crystal & space group & system & method & remark & result \\
\hline
beta-GaAlO₃ & - & neutral gallium vacancy, under gallium-rich conditions & r2SCAN & - & unrelaxed formation energy E_f 10.31 eV; ΔM_tot 3 μB \\
Cu₂Al₃ & P-3m1, no. 164 & +1.2% [11-20]/[0001] shear strain & r2SCAN & without LO-TO splitting & highest-frequency Γ mode without LO–TO splitting 360 cm-1 \\
CdSc2O4 & P-42m & on the lattice of CdGa2O4 & PBEsol & doubtful: two programs disagree under PBEsol & lowest zone-center optical phonon frequency (negative if imaginary) 17.23 cm-1 \\
gallium monosulfide (GaS) & R-3m, no. 166 & ε_biax = -2% in the (10-10) plane & r²SCAN+rVV10 & - & CBM effective mass 0.50 m0 \\